Calculated properties

Within DFT (PBEsol), tetragonal CrMn2Ga intermetallic in P4/mmm (remark: doubtful) is found to have a cell volume V of 45.46 Å³ and a number of atoms in the cell of 4.
Within DFT-LDA, La3AlC in Pm-3m is found to have a unit cell volume (Z = 1) of 134.4 Å³.
Within DFT (PBEsol), tetragonal magnesium silver tin telluride MgAg2SnTe4 in P-42m is found to have a volume of the unit cell of 261.1 Å³ and a number of formula units Z of 1.
Within DFT (PBE), hexagonal FeSe in P63/mmc is found to have a conventional cell volume of 67.83 Å³ and a number of atoms in the cell of 4.
cubic LiTiAg2 intermetallic in Fm-3m was studied in PET-OMAD-S (machine-learned potential), where its volume of the unit cell equals 253.0 Å³, its number of atoms in the cell equals 16 and its volume per atom equals 15.82 Å³.
Within r2SCAN meta-GGA, rhombohedral BeZn3Se3Te in R3m is found to have a volume of the unit cell (hexagonal axes) of 547.6 Å³ and a number of formula units Z of 3.
monoclinic VF3·2H2O in P21/c was studied in r2SCAN+U+rVV10, where its unit cell volume equals 360.8 Å³ and its number of formula units Z equals 4.
tetragonal scandium indium nitride Sc2InN3 in I4/mmm was studied in r2SCAN meta-GGA, where its conventional cell volume equals 141.9 Å³ and its number of formula units Z equals 2.
Within HSE06 hybrid DFT, tetragonal Nb3IrPd2 intermetallic in P4/mmm is found to have a conventional cell volume (6 atoms) of 95.27 Å³.
triclinic AuTe2Cl in P1 was studied in BEEF-vdW, where its unit cell volume (4 atoms) equals 122.9 Å³.
Within r2SCAN meta-GGA, monoclinic La4C3Br2 in C2/m is found to have a volume of the conventional unit cell (18 atoms) of 423.9 Å³.
cubic barium gallium oxide Ba3GaO in Pm-3m was studied in r2SCAN meta-GGA, where its conventional cell volume (5 atoms) equals 159.8 Å³ and its volume per atom equals 31.96 Å³.
Within DFT (PBE), orthorhombic BaPbO3 is found to have a cell volume (Z = 4) of 328.5 Å³ and a volume per atom of 16.43 Å³.
Within PET-OMat-S (machine-learned potential), orthorhombic tantalum tungsten niobium carbide TaWNb2C4 in Pmm2 is found to have a unit cell volume (Z = 1) of 91.09 Å³.
Within PBE+D3, tetragonal cadmium zinc oxide CdZnO2 in P4/mmm is found to have a cell volume V of 47.62 Å³, a number of formula units Z of 1 and a volume per atom of 11.91 Å³.
orthorhombic tantalum palladium silicide Ta2PdSi2 in Immm was studied in r2SCAN+SOC, where its unit cell volume equals 149.9 Å³ and its number of atoms in the cell equals 10.
trigonal titanium tantalum niobium nitride TiTaNb4N6 in P3m1 was studied in PET-OMat-S (machine-learned potential), where its volume of the conventional unit cell (12 atoms) equals 130.0 Å³.
BaAgCu2 in R-3m was studied in HSE06 hybrid DFT, where its conventional cell volume (hexagonal axes) equals 292.7 Å³ and its number of atoms in the cell equals 12.
monoclinic Be2P2O7 in C2 was studied in r2SCAN+rVV10, where its volume of the conventional unit cell (22 atoms) equals 255.6 Å³.
NbP in I41md was studied in r2SCAN+rVV10, where its unit cell volume (Z = 4) equals 127.0 Å³.
orthorhombic Hf3Mo intermetallic in Immm was studied in HSE06 hybrid DFT, where its conventional cell volume equals 165.0 Å³, its number of formula units Z equals 2 and its volume per atom equals 20.63 Å³.
Within r2SCAN meta-GGA, trigonal scandium titanium tantalum nitride Sc2Ti6TaN9 in P-31m is found to have a conventional cell volume (18 atoms) of 179.1 Å³.
rhombohedral scandium aluminum nitride ScAlN2 in R-3m was studied in HSE06 hybrid DFT, where its unit cell volume (hexagonal axes) equals 117.0 Å³ and its number of atoms in the cell equals 12.
Within r2SCAN meta-GGA, LaPd2Zn in R-3m is found to have a conventional cell volume (hexagonal axes) of 246.0 Å³ and a number of formula units Z of 3.
monoclinic magnesium cadmium zinc selenide MgCd2ZnSe4 in Pm was studied in DFT (PBEsol), where its conventional cell volume (8 atoms) equals 209.1 Å³.
Within DFT (PBEsol), tetragonal lanthanum rhodium gallium silicide LaRhGa4Si2 in P4/mmm is found to have a conventional cell volume (Z = 1) of 143.5 Å³.
tetragonal Ba2IrPt3Sn4 intermetallic in P-4m2 was studied in r2SCAN meta-GGA, where its volume of the unit cell (10 atoms) equals 239.7 Å³.
Within r2SCAN meta-GGA, tetragonal rubidium scandium oxide RbScO2 in I-42d is found to have a unit-cell volume of 304.2 Å³ and a number of formula units Z of 4.
triclinic TlHO in P-1 was studied in DFT-LDA (remark: doubtful: it relaxed to a cell whose proportions differ from the given one's by over 8%), where its unit cell volume equals 90.79 Å³ and its number of formula units Z equals 2.
Within HSEsol, monoclinic BaWNF5 in P21 is found to have a unit cell volume of 257.0 Å³ and a number of formula units Z of 2.
Within BEEF-vdW, Y3Ag2Al in P4/mmm is found to have a unit cell volume (Z = 1) of 144.9 Å³.
Within r2SCAN meta-GGA, La2HgO2S2 in P42/nmc is found to have a cell volume V of 290.2 Å³ and a number of atoms in the cell of 14.